Simulation summary

Q: What does vdW-DF-cx give for rock-salt LaP (Fm-3m)?
A: The a-axis length is 5.993 Å.
When it is measured, a = 6.01 Å (rock-salt).

Q: What does r2SCAN+D3(BJ) give for HfSn4S6Se4 (P3m1, No. 156) (+1.5% isotropic strain within the (0001) plane)?
A: The a-axis length is 3.768 Å, the length of lattice vector c is 29.91 Å, the theoretical density is 5.246 g/cm3, the nearest-neighbor distance averaged over all atoms is 2.627 Å, the minimum distance from Se to its nearest neighbors is 2.670 Å and the largest Se–ligand distance in the first coordination shell is 2.691 Å.

Task: estimate the r2SCAN result for SrRu2GeP (I4mm).
Answer: a-axis length 4.167 Å and length of lattice vector c 10.63 Å

Q: What does r2SCAN give for Ca2ZnAl6 (C2/m)?
A: The a-axis length is 9.993 Å, the b-axis lattice constant is 5.845 Å, the length of lattice vector c is 6.332 Å, the theoretical density is 2.840 g/cm3, the nearest-neighbor distance averaged over all atoms is 2.754 Å and the cell angle beta (conventional cell) is 103.6 degrees.